{"formula": "SiO2", "sg": "I-43m", "xc": "DFT-r2SCAN", "vibrational entropy (50 K) [J/(mol K)]": 3.6, "vibrational entropy (100 K) [J/(mol K)]": 11.1, "vibrational entropy (200 K) [J/(mol K)]": 27.9, "vibrational entropy (298 K) [J/(mol K)]": 43.2, "vibrational entropy (600 K) [J/(mol K)]": 80.7, "vibrational entropy (1000 K) [J/(mol K)]": 114.6, "experiment": "SiO2 (α-quartz, P3121): standard entropy 41.5 J/(mol K) (298.15 K)"}
{"formula": "Y2Ni2In", "sg": "Cmmm", "xc": "DFT-r2SCAN", "vibrational entropy (50 K) [J/(mol K)]": 22.0, "vibrational entropy (100 K) [J/(mol K)]": 71.5, "vibrational entropy (200 K) [J/(mol K)]": 145.0, "vibrational entropy (298 K) [J/(mol K)]": 192.0, "vibrational entropy (600 K) [J/(mol K)]": 277.5, "vibrational entropy (1000 K) [J/(mol K)]": 341.0}